Simulation summary

[PBEsol] Al₄NP₂As (space group Pmm2, orthorhombic), -0.5% uniaxial strain parallel to [001]: frequency of the lowest Γ-point optical mode (negative values denote imaginary frequencies) = 87.56 1/cm
[PBEsol] CuCsGeF₆ (space group P312, trigonal): frequency of the lowest Γ-point optical mode (negative values denote imaginary frequencies) = -53.76 1/cm
[SevenNet-l3i5 (machine-learned potential)] Hf₂S (space group P6₃/mmc, hexagonal), -1.2% uniaxial strain parallel to [112̄0]: frequency of the lowest Γ-point optical mode (negative values denote imaginary frequencies) = 49.12 1/cm
[PBEsol] SnNi₃ (space group I4/mmm, tetragonal), under biaxial strain of -3% in the (110) plane, other dimensions fixed: frequency of the lowest Γ-point optical mode (negative values denote imaginary frequencies) = 184.3 1/cm
[MACE-MPA-0 (machine-learned potential)] RuHf₃CN₃ (space group Pm3̄m, cubic), in the Hf₃ZrCN₃ lattice: frequency of the lowest Γ-point optical mode (negative values denote imaginary frequencies) = -90.60 1/cm
[r2SCAN] ordered La₃AsSe₁.₅S₀.₅ (space group C2, monoclinic), in the La₆P₂Se₃S lattice: frequency of the lowest Γ-point optical mode (negative values denote imaginary frequencies) = 80.17 1/cm
[PBEsol] ZnCaOSe (space group P6₃mc, hexagonal), in the CaZnOS lattice: frequency of the lowest Γ-point optical mode (negative values denote imaginary frequencies) = 63.69 1/cm
[MACE-MPA-0 (machine-learned potential)] Ru₂MoNb₃ (space group P4/mmm, tetragonal): frequency of the lowest Γ-point optical mode (negative values denote imaginary frequencies) = 82.57 1/cm
[r2SCAN] AlTlLi₂Se₄ (space group I4̄, tetragonal): frequency of the lowest Γ-point optical mode (negative values denote imaginary frequencies) = 60.16 1/cm, ε∞ (isotropic average) = 5.860, static refractive index n(0) averaged over directions = 2.421
[PBEsol] CrCoF₆ (space group R3̄, rhombohedral) (remark: not the ground state): frequency of the lowest Γ-point optical mode (negative values denote imaginary frequencies) = 117.4 1/cm
[PBEsol] AlAuMoTi (space group Pmmm, orthorhombic): frequency of the lowest Γ-point optical mode (negative values denote imaginary frequencies) = 115.5 1/cm, electron-phonon coupling constant λ = 0.352, mean free path of electrons at 300 K = 5.966 nm
[MACE-MPA-0 (machine-learned potential)] Mg2PbGeSb4 (space group I-4): frequency of the lowest Γ-point optical mode (negative values denote imaginary frequencies) = 33.40 1/cm